{"compound": "rhombohedral RuLu6O12", "space_group": "R-3", "system": "evaluated at temperature T = 300 K", "method": "r²SCAN", "remark": "metallic, and in good metals electrons carry most of the heat; the lattice part leaves out scattering by electrons, so may be too high", "κL along a [W/m-K]": 2.9, "κL along b [W/m-K]": 2.9, "lattice thermal conductivity along the c axis [W/m-K]": 3.4}
{"compound": "cubic ZnPtZrMg", "space_group": "F-43m", "method": "r²SCAN", "formation energy [eV per atom]": -0.72}
{"compound": "triclinic C14H20CoCuN4O12", "space_group": "P-1", "method": "r²SCAN+rVV10", "C44 [GPa]": 6.2, "C55 [GPa]": 7.0, "C66 [GPa]": 5.4, "C14 [GPa]": -2.0, "C15 [GPa]": 1.7, "C16 [GPa]": 0.8}
{"compound": "monoclinic Sn2GeF8", "space_group": "C2/m", "method": "r²SCAN+rVV10", "mean Bader basin volume V_Bader of Sn [Å³]": 22.4, "mean Bader basin volume V_Bader of Ge [Å³]": 5.5, "mean Bader basin volume V_Bader of F [Å³]": 15.1}
{"compound": "orthorhombic Ir3RhTa4", "space_group": "Pmmm", "method": "r²SCAN", "ε″ (interband, 3 eV)": 25, "ε″ (interband, 5 eV)": 14}
{"compound": "(100)-oriented orthorhombic Tl5Mg7 surface", "space_group": "Cmmm", "method": "r²SCAN", "surface energy per unit area [J/m²]": 0.46}
{"compound": "triclinic SmKHP3O10", "space_group": "P-1", "method": "r²SCAN", "low-frequency dielectric constant": 7.0}
{"compound": "Cr5P3", "space_group": "I4/mcm", "method": "r²SCAN", "intraband plasma frequency [eV]": 1.47, "rms band velocity at the Fermi level [×10⁵ m/s]": 1.19, "ħω_p,min [eV]": 1.44, "largest principal value of ωp [eV]": 1.48}